crystal  symmetry  theory  result
Nb7B6C3  Cmmm  DFT (r2SCAN)  unscreened intraband plasma energy 3.23 eV; minimum Drude plasma frequency over polarization directions 2.13 eV; lowest bulk plasmon energy 23.71 eV; opaque-surface solar absorptance α_sol 41 %; visible transmittance T_vis at a film thickness of 10 nm 12 %; hyperbolic bandwidth 0.00 eV
YSc5Cu6  Immm  DFT (r2SCAN)  unscreened intraband plasma energy 4.55 eV; minimum Drude plasma frequency over polarization directions 4.46 eV; lowest bulk plasmon energy 12.82 eV; Q_LSP (−ε′/ε″) at 633 nm 0.30; opaque-surface solar absorptance α_sol 39 %; visible transmittance T_vis at a film thickness of 10 nm 49 %
Ca2Pt4Ge3As  No. 115  DFT (r2SCAN)  unscreened intraband plasma energy 4.59 eV; minimum Drude plasma frequency over polarization directions 2.41 eV; lowest bulk plasmon energy 15.31 eV; Q_LSP (−ε′/ε″) at 633 nm 0.68; opaque-surface solar absorptance α_sol 37 %; visible transmittance T_vis at a film thickness of 10 nm 38 %
Ni3PdGa3Al  R3  DFT (r2SCAN)  unscreened intraband plasma energy 3.43 eV; minimum Drude plasma frequency over polarization directions 3.18 eV; lowest bulk plasmon energy 17.45 eV; opaque-surface solar absorptance α_sol 44 %; visible transmittance T_vis at a film thickness of 10 nm 21 %; hyperbolic bandwidth 0.00 eV
Ag3Sc2GeSe6  C2/m  DFT (r2SCAN)  unscreened intraband plasma energy 1.85 eV; minimum Drude plasma frequency over polarization directions 1.60 eV; lowest bulk plasmon energy 16.51 eV; opaque-surface solar absorptance α_sol 67 %; visible transmittance T_vis at a film thickness of 10 nm 48 %; hyperbolic bandwidth 0.00 eV
SrMg5Ni2  Immm  DFT (r2SCAN)  unscreened intraband plasma energy 4.92 eV; minimum Drude plasma frequency over polarization directions 4.68 eV; lowest bulk plasmon energy 10.46 eV; Q_LSP (−ε′/ε″) at 633 nm 0.47; opaque-surface solar absorptance α_sol 28 %; visible transmittance T_vis at a film thickness of 10 nm 26 %
Cr3Co5  No. 65  DFT (r2SCAN)  unscreened intraband plasma energy 3.04 eV; minimum Drude plasma frequency over polarization directions 2.68 eV; lowest bulk plasmon energy 12.87 eV; opaque-surface solar absorptance α_sol 37 %; visible transmittance T_vis at a film thickness of 10 nm 13 %; hyperbolic bandwidth 0.00 eV
YRuSn2  No. 63  DFT (r2SCAN)  unscreened intraband plasma energy 3.46 eV; minimum Drude plasma frequency over polarization directions 2.46 eV; lowest bulk plasmon energy 15.72 eV; opaque-surface solar absorptance α_sol 49 %; visible transmittance T_vis at a film thickness of 10 nm 24 %; hyperbolic bandwidth 0.00 eV
BaRh6Ge3Si  No. 187  DFT (r2SCAN)  unscreened intraband plasma energy 3.09 eV; minimum Drude plasma frequency over polarization directions 3.01 eV; lowest bulk plasmon energy 17.43 eV; opaque-surface solar absorptance α_sol 44 %; visible transmittance T_vis at a film thickness of 10 nm 22 %; hyperbolic bandwidth 0.00 eV
ScMgHfAg  P4mm  DFT (r2SCAN)  unscreened intraband plasma energy 3.93 eV; minimum Drude plasma frequency over polarization directions 2.96 eV; lowest bulk plasmon energy 12.23 eV; Q_LSP (−ε′/ε″) at 633 nm 0.51; opaque-surface solar absorptance α_sol 38 %; visible transmittance T_vis at a film thickness of 10 nm 25 %
CaRh6Ge3Sb  No. 187  DFT (r2SCAN)  unscreened intraband plasma energy 3.19 eV; minimum Drude plasma frequency over polarization directions 3.10 eV; lowest bulk plasmon energy 19.44 eV; Q_LSP (−ε′/ε″) at 633 nm 0.05; opaque-surface solar absorptance α_sol 45 %; visible transmittance T_vis at a film thickness of 10 nm 25 %
Ni3IrB2  No. 12  DFT (r2SCAN)  unscreened intraband plasma energy 4.00 eV; minimum Drude plasma frequency over polarization directions 2.98 eV; lowest bulk plasmon energy 23.08 eV; Q_LSP (−ε′/ε″) at 633 nm 0.17; opaque-surface solar absorptance α_sol 41 %; visible transmittance T_vis at a film thickness of 10 nm 27 %
Sc2NiGe3  Cm  DFT (r2SCAN)  unscreened intraband plasma energy 3.26 eV; minimum Drude plasma frequency over polarization directions 3.01 eV; lowest bulk plasmon energy 17.11 eV; opaque-surface solar absorptance α_sol 42 %; visible transmittance T_vis at a film thickness of 10 nm 21 %; hyperbolic bandwidth 0.00 eV
La2Pd3AuSb4  No. 115  DFT (r2SCAN)  unscreened intraband plasma energy 3.44 eV; minimum Drude plasma frequency over polarization directions 2.95 eV; lowest bulk plasmon energy 13.22 eV; opaque-surface solar absorptance α_sol 44 %; visible transmittance T_vis at a film thickness of 10 nm 25 %; hyperbolic bandwidth 0.00 eV
Ta6Nb5Ir  No. 71  DFT (r2SCAN)  unscreened intraband plasma energy 6.05 eV; minimum Drude plasma frequency over polarization directions 5.45 eV; lowest bulk plasmon energy 14.38 eV; Q_LSP (−ε′/ε″) at 633 nm 0.22; opaque-surface solar absorptance α_sol 34 %; visible transmittance T_vis at a film thickness of 10 nm 21 %
Ca2Au9Bi  No. 166  DFT (r2SCAN)  unscreened intraband plasma energy 3.85 eV; minimum Drude plasma frequency over polarization directions 3.43 eV; Q_LSP (−ε′/ε″) at 633 nm 0.40; opaque-surface solar absorptance α_sol 37 %; visible transmittance T_vis at a film thickness of 10 nm 26 %; hyperbolic bandwidth 0.00 eV